formula; space group; method; result
SrSc2SnO6; R32, rhombohedral; GGA-PBE; "cell volume (hexagonal axes) 400.0 Å³; number of formula units Z 3"
NiAg3; Pnnm, orthorhombic; GGA-PBE; cell volume (Z = 2) 128.5 Å³
TaIrCoAl; P4mm, tetragonal; GGA-PBEsol; cell volume (Z = 1) 54.12 Å³
half-Heusler HfNiSn; F-43m, cubic; B3LYP; "cell volume 231.7 Å³; number of atoms in the cell 12"
CoPd2Si6; P-3m1, trigonal; r²SCAN; cell volume (9 atoms) 131.5 Å³
NiAgIn; P63/mmc, hexagonal; PET-OMat-S (machine-learned potential); cell volume (Z = 2) 101.5 Å³
KTaO3; Amm2, orthorhombic; GGA-PBE; cell volume (Z = 2) 131.0 Å³
AlGaS2Se; Cmc21; HSE06+D3; cell volume (20 atoms) 417.4 Å³
monoclinic Ga2S3; Cc; r2SCAN+rVV10; "cell volume (20 atoms) 428.6 Å³; volume per atom 21.43 Å³"
CsIn2Br3; Pmc21, orthorhombic; r2SCAN+rVV10; "cell volume 433.6 Å³; number of formula units Z 2; volume per atom 36.13 Å³"
K2Li4UO6; P-3m1; MACE-MPA-0 (machine-learned potential); cell volume (Z = 1) 185.4 Å³
Ti2MoAl; P4/mmm, tetragonal; r²SCAN; "cell volume 64.18 Å³; number of atoms in the cell 4"